First-principles data

At the r²SCAN level, Au₂In₃Pd₃ in P6₃/mcm shows an ε″ (interband, 0.5 eV) of 127, an ε″ (interband, 0.75 eV) of 61, an ε″ (interband, 1 eV) of 26, an ε″ (interband, 1.25 eV) of 21, an ε″ (interband, 1.5 eV) of 15 and an ε″ (interband, 2 eV) of 9.7.
At the HSE06+BSE level, AgCsF₆Hf in P312 (+6.75% shear strain between [1-100] and [11-20]) shows an electron–hole binding energy of the lowest direct excitonic state of 3.207 eV.
At the r2SCAN + spin-orbit coupling level, Cl₂CuK in R3̄m shows a band gap Eg including spin-orbit coupling (r2SCAN) of 3.38 eV.
According to r2SCAN+rVV10, IrTe₆Ti₂ in C2/m has a monolayer thickness between outermost atomic centers of 3.58 angstrom, a bulk layer spacing d of 6.90 angstrom and a closest atomic contact between neighboring layers of 3.97 angstrom.
According to r²SCAN, Ba₃O₉Sc₂Ta in P3̄m1 has a worst-axis resistivity scaling figure of merit ρ0 × λ of 193 ×10⁻¹⁶ Ω m² and a degree of spin polarization of the current of -100 %.
At the r2SCAN+rVV10 level, F-43m AlP(110) on P-1 HfZrO4(001) [baddeleyite (001)] shows a work of separation per unit area of 1.33 J/m², a minimum atom–atom distance between film and substrate of 1.77 angstrom and an interface dipole (ID) of -0.116 eV.
At the GGA-PBEsol level, ceria (CeO2) in Fm-3m (-1% biaxial strain in the (001) plane) shows a frequency of the lowest Γ-point optical mode (negative values denote imaginary frequencies) of 290.5 cm⁻¹.
At the r²SCAN level, BaBeS₄U in P2₁/m shows a width of the fully spin-polarized energy window below the VBM of 0.31 eV and a CBM offset between the two spin channels of 0.76 eV.
At the r2SCAN+rVV10 level, At₄Au₂Cd in I4̄2m shows an in-plane electron effective mass m*ab of 0.061 mₑ and an electron effective mass along [001] of 0.10 mₑ.
At the r²SCAN level, Y2PdGa2 in P4/mbm shows a real permittivity ε′ at 633 nm of -2.4 and an Im(ε) at 633 nm of 19.
At the r²SCAN level, DyNaS₂ in R3̄m (at 600 K) shows a median heat-carrier speed in the least thermally conductive direction of 2.0 km s⁻¹ and a κ-weighted median phonon lifetime for transport along the least conductive direction of 14 ps.
According to r²SCAN, CaH₄K₂ in I4/mmm has an in-plane electron effective mass m*ab of 0.68 mₑ and an electron effective mass along [001] of 17 mₑ.
At the r²SCAN level, the (100) surface of Ba2HfTiO6 in Fm-3m shows a γ_surf of 1.20 J/m².
According to r²SCAN, PtSn₃Sr in I4mm has an ωp of 4.09 eV, a root mean square (RMS) electron velocity on the Fermi surface of 7.02 ×10⁵ m/s, a ρλ of 22.5 ×10⁻¹⁶ Ω m², a smallest intraband plasma frequency of 3.81 eV, an ωp,max of 4.22 eV and a best-axis ρλ of 22.0 ×10⁻¹⁶ Ω m².
At the r²SCAN level, Al₆La₂NiSi₄ in R3̄m shows a R at λ = 450 nm of 47 %, a R at λ = 550 nm of 45 %, a R at λ = 633 nm of 49 % and a R at λ = 650 nm of 50 %.
At the r²SCAN level, NiPd₅Zn₆ in Cmmm shows a formation energy from the elements of -0.52 eV per atom.